formula & symmetry & case & functional & remark & result \\
\hline
Ti2AsPCl2 & Pm & sheet, 2 layers & PET-MAD-S 1.6+D3(BJ) (machine-learned potential) & - & cleavage energy 0.48 J/m2 \\
DyRhBi & F-43m & - & r2SCAN & - & density 10.87 g/cm³; energy above competing phases -27 meV/atom; states at Fermi level 0.95 per eV per atom \\
Lu$_{4}$Pt$_{3}$Sb$_{4}$ & P-43m & - & HSE06 & - & calculated band gap 0.00 eV \\
BaAl$_{2}$Si$_{2}$ & I4/mmm & - & PBEsol & - & density 3.86 g/cm³; states at Fermi level 0.23 per eV per atom \\
Rb$_{2}$AgVO$_{4}$ & Fddd & - & PBE & - & formation energy -1.75 eV/atom \\
ZrSnO$_{4}$ & I4$_{1}$/amd & - & PET-OMAD-S (machine-learned potential) & - & volume 13.1 Å³/atom \\
CsCl-type GdAu & - & - & PBE & - & shear modulus 29.1 GPa; Young's modulus 78 GPa \\
ordered Ba$_{0.5}$Ca$_{0.5}$MnO$_{3}$ & C222$_{1}$ & - & PBEsol & - & largest atomic moment 2.19 μB; magnetisation 0.00 T; lead of parallel spins over the best other order -140 meV per magnetic atom \\
ordered Ba$_{0.5}$Ca$_{0.5}$FCl & R-3m & - & PBEsol & - & hole mass (harmonic mean over directions) 4.275 m_e \\
NaCl-type hafnium(IV) carbide & - & - & RPBE & - & density of states within about 0.4 eV of the Fermi level 0.147 states/eV per atom; Drude plasma energy (mean over directions) 3.561 eV; resistivity times mean free path, ρλ (mean over directions) 27.23 10⁻¹⁶ Ω m² \\
AsSeI & P3m1 & - & derived from diffusion Monte Carlo on cohesion (with LDA's fixed nodes, against r2SCAN+rVV10) & - & lowering of the cohesive energy by diffusion Monte Carlo 0.26 eV per atom \\
ordered In$_{0.25}$Al$_{0.75}$P & R3m & - & r2SCAN+rVV10 & - & density 3.07 g/cm³; energy above competing phases 23 meV/atom; cohesive energy 4.12 eV/atom \\
TaNbMo2 & Fm-3m & - & PBEsol & - & phonon-limited resistivity at 300 K 4.2 μΩ cm \\
Mn$_{2}$Al$_{2}$Si & P4/nmm & - & r2SCAN & - & density 4.62 g/cm³; energy above competing phases 27 meV/atom; cohesive energy 3.94 eV/atom; states at Fermi level 0.39 per eV per atom \\
Mg4Au5Sn4 & P-43m & - & PBE & - & formation energy -0.39 eV/atom \\
UHfO4 & R-3m & - & r2SCAN+U & the magnetic order is undecided & largest atomic moment 1.70 μB; magnetisation 0.32 T; lead of parallel spins over the best other order 0.0 meV per magnetic atom \\